Computed values

Q: What does GFN1-xTB (tight binding) give for In4P2AsSb (P-42m) (remark: without LO-TO splitting)?
A: The maximum zone-center phonon frequency (no LO-TO splitting) is 322 cm⁻¹.

Q: What does HISS give for CaYC4 (Cmmm) (+3% uniaxial strain along [001]) (remark: without LO-TO splitting)?
A: The maximum zone-center phonon frequency (no LO-TO splitting) is 1935 cm⁻¹.

Task: estimate the r²SCAN result for Y2O2(O2) (C2/m) (remark: without LO-TO splitting).
Answer: maximum zone-center phonon frequency (no LO-TO splitting) 898 cm⁻¹

Q: What does GGA-PBEsol give for LiLuPdSn (F-43m) (at the lattice parameters of LiLuNiSn) (remark: without LO-TO splitting)?
A: The maximum zone-center phonon frequency (no LO-TO splitting) is 394 cm⁻¹.